Simulation summary

## L21 Ni₂MnIn
BEEF-vdW results
total moment μ_tot: 4.38 μB per formula unit

## (AsBr2Cl2)(BrCl2) [Cmm2]
r²SCAN+D4 results
total moment μ_tot: 0.00 μB per formula unit

## Ca₂RuO₄ [Cmce, orthorhombic]
DFT (r2SCAN) results
total moment μ_tot: 2.00 μB per formula unit

## SmNiGa [Pnma, orthorhombic]
DFT (r2SCAN) results
remark: 4f moments left out
total moment μ_tot: 0.00 μB per formula unit

## CsFeTiO₄ [Ima2, orthorhombic]
DFT (r2SCAN) results
total moment μ_tot: 0.00 μB per formula unit

## KPF₆ [P6₃/m, hexagonal]
DFT (r2SCAN) results
total moment μ_tot: 0.00 μB per formula unit

## Cs₃AgSe₂ [R3̄c, rhombohedral]
r²SCAN+rVV10 results
total moment μ_tot: 0.00 μB per formula unit

## CoCu [P6̄m2, hexagonal]
DFT (r2SCAN) results
total moment μ_tot: 1.75 μB per formula unit

## FeIn₈Ga₇Sb₁₆ [I4̄2m, tetragonal]
r²SCAN+rVV10 results
total moment μ_tot: 0.00 μB per formula unit

## Cr₂Bi₃ [Pm, monoclinic]
r²SCAN+rVV10 results
total moment μ_tot: 0.01 μB per formula unit

## CaPtP [I4₁md, tetragonal]
DFT-PBEsol results
total moment μ_tot: 0.00 μB per formula unit

## YAlSe₃ [R3m, rhombohedral]
r²SCAN+rVV10 results
total moment μ_tot: 0.00 μB per formula unit

## PAt₃O₄ [Fdd2, orthorhombic]
r²SCAN+rVV10 results
total moment μ_tot: 0.00 μB per formula unit

## AgZn(SeO4)2 [C2/m]
DFT (r2SCAN) results
total moment μ_tot: 0.00 μB per formula unit

## Sr₅Ge₃ [I4/mcm, tetragonal]
DFT-PBE results
total moment μ_tot: 0.00 μB per formula unit

## Cs₂PdI₄ [I4/mmm, tetragonal]
r²SCAN+rVV10 results
total moment μ_tot: 0.00 μB per formula unit

## MnFe₂Ni₂ [R3̄m, rhombohedral]
DFT-PBEsol results
remark: another spin order may be lower
total moment μ_tot: 7.42 μB per formula unit

## Rb2RhF6 [P-3m1]
DFT (r2SCAN) results
total moment μ_tot: 0.00 μB per formula unit

## NbSeBr [R3m]
DFT (r2SCAN) results
total moment μ_tot: 0.00 μB per formula unit

## Ca₃Ir₈Ge₄As₄ [P4/mmm, tetragonal]
DFT-PBEsol results
total moment μ_tot: 0.00 μB per formula unit

## LuZnHfN₃ [P6₃mc, hexagonal]
r²SCAN+rVV10 results
total moment μ_tot: 0.00 μB per formula unit

## CuAuReCl₆ [R3, rhombohedral]
rSCAN results
remark: another spin order may be lower
total moment μ_tot: 3.00 μB per formula unit

## K₃AuO₂ [P4₁2₁2, tetragonal]
DFT (r2SCAN) results
total moment μ_tot: 0.00 μB per formula unit

## KNaMg₂F₆ [Fm3̄m, cubic]
DFT-PBE results
total moment μ_tot: 0.00 μB per formula unit